First-principles data

In3N2P (P3m1) by r2SCAN → unit-cell volume 111.8 Å³, number of formula units Z 1
Cd2SSe2Sn (P3m1) by MACE-MPA-0 (machine-learned potential) → unit-cell volume (6 atoms) 186.8 Å³
SbGaNAs (Pm) by PBEsol → unit-cell volume (16 atoms) 311.6 Å³
K4O5U (P-1) by r2SCAN → unit-cell volume 359.0 Å³, number of formula units Z 2
CuSe (R3m) by PBEsol → unit-cell volume (hexagonal axes, 18 atoms) 355.1 Å³
AsFeSi (F-43m) by r2SCAN → unit-cell volume (Z = 4) 165.8 Å³, volume per atom 13.82 Å³
brownmillerite Al2Ca2O5 by r2SCAN → unit-cell volume (36 atoms) 406.1 Å³
Ag3AuCu2Ga4 (Amm2) by r2SCAN → unit-cell volume (20 atoms) 317.1 Å³
CNNbTi (P3m1) by PBEsol → unit-cell volume 42.52 Å³, number of atoms in the cell 4
O8SiZr3 (I-42m) by r2SCAN → unit-cell volume 257.8 Å³, number of atoms in the cell 24
Mn2Ti (P63/mmc) by PET-OMat-S (machine-learned potential) → unit-cell volume (Z = 4) 151.1 Å³
F6LaPbTl (Imm2) by r2SCAN → unit-cell volume 324.4 Å³, number of atoms in the cell 18
Sr2PtAuGa12 (I4/mmm) by HSE03 → unit-cell volume (32 atoms) 642.5 Å³
Ga3Ir3NbTa2 (Ama2) by PET-OMat-S (machine-learned potential) → unit-cell volume (36 atoms) 568.2 Å³
BaIn2LaZn2 (P-3m1) by r²SCAN-L → unit-cell volume (Z = 1) 172.5 Å³
HfTi3O8 (Cmmm) by PBE → unit-cell volume 268.3 Å³, number of formula units Z 2
MnSnGe (I4mm) by rSCAN → unit-cell volume 114.6 Å³, number of atoms in the cell 6
(OF2)(PF5) (Pm) by r²SCAN+rVV10 → unit-cell volume 122.6 Å³, number of formula units Z 1
INi2Sm2 (P63/mmc) by r2SCAN → unit-cell volume (Z = 2) 242.2 Å³
Cd2Ho (P6/mmm) by SevenNet-l3i5 (machine-learned potential) → unit-cell volume 73.44 Å³, number of formula units Z 1
Cu9LaZn2 (I41/amd) by r2SCAN → unit-cell volume 671.0 Å³, number of formula units Z 4
La2PtAuGa4Al8 (I4/mmm) by PET-OMat-S (machine-learned potential) → unit-cell volume 625.8 Å³, number of atoms in the cell 32, volume per atom 19.55 Å³
Cl3Lu (Pnma) by r²SCAN+D4 → unit-cell volume (Z = 4) 380.5 Å³
ordered In0.25Ga0.5Al0.25Sb0.75As0.25 (P1) by r2SCAN → unit-cell volume (8 atoms) 230.1 Å³, volume per atom 28.76 Å³
NiRu2 (C2/c) by HSE06 → unit-cell volume (12 atoms) 147.8 Å³
Fe2NaSb2 (I4/mmm) by PET-OMat-S (machine-learned potential) → unit-cell volume 212.2 Å³, number of formula units Z 2
MgCd4SeTe4 (Imm2) by HISS → unit-cell volume 660.6 Å³, number of atoms in the cell 20
B4Fe3O12Tb (P3121) by r²SCAN+U → unit-cell volume (Z = 3) 596.4 Å³
Ta4Ag (I4/m) by r2SCAN → unit-cell volume 179.9 Å³, number of atoms in the cell 10
BiSSbTe2 (R3m) by LDA → unit-cell volume (hexagonal axes) 430.0 Å³, number of formula units Z 3
O2SVZn (P4/mmm) by PBE → unit-cell volume (Z = 1) 68.54 Å³
Ir2PtRuW (C2/m) by r2SCAN → unit-cell volume 2318 Å³, number of formula units Z 32